r2SCAN meta-GGA predicts that tetragonal Ga3Al4As7 (space group I-4m2, tetragonal) has a cell volume of 639.3 Å³ and a number of formula units Z of 2. r²SCAN+U gives orthorhombic MnFeSc2O6 (space group Pmn21, orthorhombic) a conventional cell volume (60 atoms) of 663.6 Å³. r²SCAN+rVV10 predicts that orthorhombic Ca4SbNSe (space group Cmcm, orthorhombic) has a unit-cell volume of 684.3 Å³ and a number of atoms in the cell of 28. r²SCANh gives trigonal La4MgW8O27 (space group P-3c1, trigonal) a unit-cell volume of 1048 Å³ and a number of atoms in the cell of 80. DFT-LDA predicts that tetragonal Ag4Al (space group I4/m, tetragonal) has a unit cell volume (Z = 2) of 159.3 Å³. HSE06+D3(BJ) predicts that trigonal WMo2S5Se (space group P3m1, trigonal) has a unit cell volume of 152.6 Å³, a number of formula units Z of 1 and a volume per atom of 16.96 Å³. rev-vdW-DF2 gives La2S2Te (space group Immm) a volume of the conventional unit cell (Z = 2) of 359.9 Å³. r2SCAN meta-GGA gives orthorhombic Fe4Rh3Pt (space group Pmma, orthorhombic) a volume of the conventional unit cell of 217.3 Å³ and a number of atoms in the cell of 16. DFT-LDA gives rhombohedral Ga2AlBN4 (space group R3m, rhombohedral) a unit cell volume (hexagonal axes, Z = 3) of 230.4 Å³. r2SCAN meta-GGA gives orthorhombic LaInZnTe3 (space group Cmcm, orthorhombic) a unit-cell volume of 826.9 Å³, a number of formula units Z of 4 and a volume per atom of 34.45 Å³. PET-OMat-S (machine-learned potential) predicts that Cd4Zn2S3Se3 (space group P3m1) has a unit cell volume (12 atoms) of 311.0 Å³. PET-MAD-S 1.6 (machine-learned potential) gives cubic UGe3 (space group Pm-3m, cubic) a unit cell volume of 72.62 Å³, a number of formula units Z of 1 and a volume per atom of 18.16 Å³.